{"compound": "K3Pu3SbSe8", "space_group": "No. 166", "system": "121Sb Mössbauer resonance", "method": "r²SCAN+rVV10", "Sb Mössbauer shift δ (w.r.t. InSb) [mm/s]": -7.94, "antimony nuclear quadrupole coupling e²Qq [mm/s]": 1.84, "electric field gradient Vzz at Sb [×10²¹ V/m²]": -4.20, "Sb quadrupolar asymmetry parameter ηQ": 0.00}